formula, space group, system, functional, remark, result
Co2Ba5N4, P4/ncc, temperature: 300, "Boltzmann equation in PET-OMat, on a structure that the potential relaxed and DFT didn't", without scattering by spins, MLIP-based phonon thermal conductivity in the b direction at room temperature from Boltzmann transport theory 0.84 W/mK; c-axis lattice thermal conductivity at room temperature from the Boltzmann transport equation with a machine-learned potential 0.94 W/mK
HgCu2O4, I4_1/a, electrons in the conduction band, r²SCAN + SOC, "The undoped crystal's own electrons and holes change the coefficient by 10 μV/K or more up to 10¹⁹ per cm³ at 600 K and up to 10²⁰ at 900 K, and the second set's often at heavier doping and lower temperature too. Those values hang on the gap, and on giving electrons and holes the same relaxation time. r2SCAN usually makes a gap too narrow. HSE06 gives these bands a gap of 1.58 eV", peak τ-scaled power factor σS²/τ at room temperature 9.0 ×10¹⁰ W/(m K² s); peak τ-scaled power factor σS²/τ at 600 K 20 ×10¹⁰ W/(m K² s); peak τ-scaled power factor σS²/τ at 900 K 29 ×10¹⁰ W/(m K² s)
In(TeO3)Cl, P21/c, "neutral O vacancy, site 4e at 0.18 0.55 0.75, O-rich", r²SCAN+rVV10, -, unrelaxed E_form 3.75 eV; variation of the total magnetic moment 0.0 μB
CoTiS2, Pnma, -, HSE06, -, calculated VBM–CBM gap 0.82 eV
Cu3Ag3P2S8, P1, "Sr(Ag), Wyckoff site 1a, (x, y, z) = (0, 0, 0), atomic chemical potentials minimizing the defect formation energy", r²SCAN with HSE06 band edges, further charges may be stable, formation energy E_f of the defect with charge +1 for a Fermi level at the top of the valence band 0.56 eV; formation energy E_f of the defect with charge -1 for a Fermi level at the top of the valence band 4.04 eV
Ti6P, P-31m, -, PET-OMAD-S (machine-learned potential), -, cell volume per atom 17.2 Å³ per atom
2H-WSe2, -, N(Se)-Mo(W) pair, r2SCAN, at or just beyond a band edge in HSE06, ε(0/1+) − E_v -0.10 eV
BaCaAl4O8, P-31m, -, r2SCAN, -, electron density-of-states effective mass 0.41 m0; 300 K effective density of conduction-band states N_C 6.6e+18 per cm³; ΔE to next CB 1.79 eV; effective mass of holes 4.4 m0; hole density-of-states effective mass 7.0 m0; N_V (300 K) 4.6e+20 per cm³
NbLi3Te4(210), P-43m, -, r2SCAN, -, E_surf 0.25 J/m2
Ag2RbPO4, I-42m, -, r²SCAN shifted to the HSE06 gap, -, ordinary refractive index at 589 nm 1.82; index of refraction along c at a wavelength of 589 nm 1.81
TaMg2LaN4, Pmn2_1, calculated at 300 K, r2SCAN, -, median speed of heat-carrying phonons along the highest-κ direction 2.6 km s⁻¹; median relaxation time of heat-carrying phonons along the highest-κ direction 27 ps
Pd2UP2, P-3m1, -, r2SCAN, -, modulus of the U atomic spin moment with SO coupling 1.90 μB; spin contribution to the total magnetic moment with SOC 2.42 μB per formula unit
CdCo2O3, P3m1, -, LDA+U, not the ground state, net magnetization 1.00 Bohr magnetons per atom
Ag(C6H6N4)(PF6), P-1, -, r²SCAN+rVV10, -, number of electrons in occupied 4d states per Ag atom 9.8; centroid of the occupied Ag 4d PDOS (E_VBM = 0) -2.24 eV; number of electrons in occupied 2p states per C atom 2.8; centroid of the occupied C 2p PDOS (E_VBM = 0) -5.53 eV; number of electrons in occupied 3p states per P atom 0.8; centroid of the occupied P 3p PDOS (E_VBM = 0) -8.85 eV
amorphous O60Sr20Ti20, -, "Cu(i), site-averaged", HSE06, this method missed its lab check; a learned potential made the glass; only 3 of 6 sites gave a value; often inside a band, "vertical charge transition level above the VBM, charge +2 to +3 -0.49 eV; E_CBM − ε_vert(+2→+3) 5.36 eV"
SiS2-type BeCl2, -, H(i), r²SCAN+rVV10 with HSE06 band edges, further charges may be stable, "E_ZPL (electron capture, initial charge +1) 4.11 eV; relaxation energy for electron capture in charge state +1 3.03 eV"
YPo(001), Fm-3m, 9.4 Å thin film, TM, -, density of states within about 0.2 eV of the Fermi energy 0.562 states/eV per atom
Pt3Fe5, Cmmm, -, r2SCAN, -, modulus of rigidity (G) 54 GPa; Young's modulus 149 GPa
Zn3Cu2Pd2, C2/m, -, r2SCAN, -, modulus of rigidity (G) 36.6 GPa; Young's modulus 101 GPa; Poisson's ratio σ 0.39; D_calc 9.59 g/cc; bulk modulus 148 GPa; A^U 10
Ni3Co3Ga2, Pmmm, +1.2% biaxial strain in the (001) plane, PBEsol, -, calculated VBM–CBM gap 0.00 eV
As2SO6, P2_12_12, -, r²SCAN+rVV10, -, "Pugh ratio (K/G) 2.06; longitudinal sound velocity v_L 3.58 km s⁻¹; transverse wave speed c_T 1.94 km s⁻¹; average speed of sound 2.17 km s⁻¹; Debye temperature 268 K; κ_ph,min 0.72 W/mK"
Cr3Nb3Ge2, R32, -, PET-OMat-S (machine-learned potential), -, cell volume per atom 14.7 Å³ per atom
AuPdPtMg, Pmmm, -, HSE06, -, density of states within about 0.4 eV of the Fermi energy 0.373 states/eV per atom
SnMgCu2Te4, I-42m, "V(Mg), optimal growth conditions for forming the defect", r²SCAN+rVV10 with HSE06 band edges, further charges may be stable, formation energy E_f of the defect with charge 0 for a Fermi level at the top of the valence band 1.45 eV; formation energy E_f of the defect with charge -1 for a Fermi level at the top of the valence band 1.51 eV; formation energy E_f of the defect with charge -2 for a Fermi level at the top of the valence band 1.73 eV
Ba2CaB2O6, C2/m, hole-type charge carriers, HSE06 + SOC, -, peak τ-scaled power factor σS²/τ at room temperature 14 ×10¹⁰ W/(m K² s); peak τ-scaled power factor σS²/τ at 600 K 26 ×10¹⁰ W/(m K² s); peak τ-scaled power factor σS²/τ at 900 K 28 ×10¹⁰ W/(m K² s)
AlAs(110) [F-43m] with a CaH2(011) [Pnma] overlayer, -, -, r²SCAN+rVV10 with HSE06 band edges, -, E_v(CaH2) - E_v(AlAs) -1.70 eV; E_c(CaH2) - E_c(AlAs) 0.45 eV
BaO, Pm-3n, -, r²SCAN+rVV10, -, distance between the nearest barium and oxygen atoms 2.57 Å
Al2SrTe4, I422, calculated at 300 K, r²SCAN+rVV10, -, third-order force as a percentage of the second-order force for classical thermal displacements 19; percentage contribution of four-phonon processes to the scattering of heat-carrying phonons 13; off-diagonal contribution to lattice thermal conductivity in percent 4
SnLiNaBr4, Imma, recoil-free γ-ray resonance absorption by tin-119, r²SCAN+rVV10, -, "δ_IS (Sn, rel. to CaSnO3 or SnO2) 4.27 mm/s; tin quadrupole splitting Δ 0.29 mm/s; EFG V_zz (Sn) -3.46 ×10²¹ V/m²; EFG asymmetry parameter η at the Sn site 0.07"
fergusonite LuNbO4, C2/c, "Sc substituting for Lu, 1 in 4", r2SCAN, -, ΔE_sub 0.66 eV
AlNi2MgY8, Imm2, -, r2SCAN, -, number of interstitial electrons per formula unit 0.21
Zn2NiMnHfGe4, Pmm2, -, r2SCAN, the magnetic order is undecided, largest atomic magnetic moment 3.49 μB; saturation magnetic polarisation J_s 0.23 T; magnitude of the spin polarization at the Fermi level 0.00 %; energy gain of the FM state over the most stable alternative spin configuration 0.0 meV per magnetic atom